Computed values

formula & symmetry & theory & specific isochoric heat capacity c$_v$ at T = 298 K [J g⁻¹ K⁻¹] \\
\hline
MoZr$_2$Ba$_3$O$_9$ & C2/m & r2SCAN+U & 0.371 \\